Simulation summary

Formula  Symmetry  System  Method  Remark  Result
monoclinic Al2AmCl8  P2/c, No. 13  -  r²SCAN+rVV10 shifted to the HSE06 gap  -  refractive index in the long-wavelength limit 1.72; high-frequency dielectric constant 2.95; index of refraction at 589 nm 1.75; long-wavelength refractive-index anisotropy 0.026; Δn(589 nm) 0.029; reciprocal dispersive power 28
triclinic ordered In0.5Al0.25Ga0.25Se  P1, No. 1  -  PBEsol  -  longest Al bond length in the first coordination shell 2.436 Å
Mg4La2AuAg  Amm2  +3.6% biaxial strain in the (010) plane  PBEsol  -  volume per atom 24.8 Å^3/atom
orthorhombic AgTeF5  Pnma, No. 62  -  r²SCAN+rVV10 shifted to the HSE06 gap  -  refractive index in the long-wavelength limit 1.67; high-frequency dielectric constant 2.77; index of refraction at 589 nm 1.68; long-wavelength refractive-index anisotropy 0.055; Δn(589 nm) 0.059; reciprocal dispersive power 50
monoclinic AsPSe4  C2/c, No. 15  -  HSE06  -  calculated smallest direct band-gap energy E_g,dir 1.75 eV; calculated band gap with SOC 1.43 eV
pyrochlore yttrium hafnate  Fd-3m, No. 227  -  r2SCAN  -  net magnetization 0.00 Bohr magnetons per atom
triclinic HgTlAlSeTe3  P1, No. 1  -  mBEEF  -  formation enthalpy -0.38 eV/atom
tetragonal Ba5Pb3  I4/mcm, No. 140  -  r2SCAN  -  11 component of the elastic stiffness tensor in Voigt notation 42.6 GPa; 12 component of the elastic stiffness tensor in Voigt notation 13.2 GPa; 13 component of the elastic stiffness tensor in Voigt notation 13.7 GPa; 33 component of the elastic stiffness tensor in Voigt notation 27.1 GPa; 44 component of the elastic stiffness tensor in Voigt notation 14.1 GPa; 66 component of the elastic stiffness tensor in Voigt notation 17.8 GPa
monoclinic C14H9BrO3S  P21, No. 4  -  r²SCAN+rVV10  -  electric field gradient V_zz at S 15.9 ×10²¹ V/m²; asymmetry parameter η of the S EFG tensor 0.48; magnitude of e²qQ/h at the S site 26.7 MHz; highest-frequency S NQR line 13.9 MHz; electric field gradient V_zz at Br 76.0 ×10²¹ V/m²; asymmetry parameter η of the Br EFG tensor 0.11
trigonal PmRhTeO6  P-31c, No. 163  -  r2SCAN  4f levels left out  convex hull distance ΔE_hull 0.0 meV per atom; D_calc 6.60 g/cm3; ΔE_f with SOC -1.881 eV/atom
Ag2Cu3Al  -  (001) film, approximately 13 Å thick, indexed in the ordered unit cell, with Co on the outermost Ag sites  PBEsol  -  net magnetization 0.23 Bohr magnetons per atom
rock-salt magnesium oxide  -  Ti diffusing interstitially, +2 charge state, unpaired electrons: 2  HSE06  In r2SCAN a form with the displaced host atom further from the guest, or the host further rearranged, lies up to 0.2 eV below the lowest compact form; this method missed its lab check  migration energy E_m for 3D transport 0.89 eV
Pd5Ni  P4/mmm  (110) surface, 7.7 Å film  PBEsol+DMFT  -  long-time d-shell moment in the paramagnet (maximum over sites) 0.861 μB; largest instantaneous d-shell moment m_inst 1.063 μB
tetragonal ordered NaRbS0.5Se0.5  P4mm, No. 99  -  GW (G₀W₀@r²SCAN)  -  calculated E_g^dir 3.092 eV
rhombohedral Sr2Pd6SnB  R-3m, No. 166  -  r2SCAN  -  ω_p 3.40 eV; rms band velocity at the Fermi level 4.67 ×10⁵ m/s; ρ·λ 21.6 ×10⁻¹⁶ Ω m²; lowest plasma frequency ω_p 3.16 eV; highest plasma frequency ω_p in any direction 3.83 eV; resistivity × MFP along the best axis 18.0 ×10⁻¹⁶ Ω m²
RbTeS3  P-1  -  r²SCAN+rVV10  -  G-modulus 8.1 GPa; Young's modulus of elasticity 20.4 GPa; Poisson ratio (ν) 0.27; D_calc 3.52 g/cm3; bulk modulus (K) 11.9 GPa; Ranganathan–Ostoja-Starzewski anisotropy index 3.4